At the r²SCAN level, YCu8In3 (R3m) shows a highest phonon energy ħω_max of 34 meV.
At the PBEsol with spin–orbit coupling level, C15 TaV2 (Fd-3m) shows a highest phonon energy ħω_max of 46 meV.
At the r²SCAN level, Er2Mg2Ru (I4/mmm) shows a highest phonon energy ħω_max of 29 meV.
At the r²SCAN level, La2NiGa10 (I4/mmm) shows a highest phonon energy ħω_max of 32 meV.
At the r²SCAN level, Ti3VC4 (Cmmm) shows a highest phonon energy ħω_max of 95 meV.
According to r²SCAN, YNi4B (P6/mmm) has a highest phonon energy ħω_max of 78 meV.
At the r²SCAN level, NiCu2Zn (P4/mmm) shows a highest phonon energy ħω_max of 33 meV.
According to r²SCAN, antiperovskite Sc3SnC has a highest phonon energy ħω_max of 70 meV.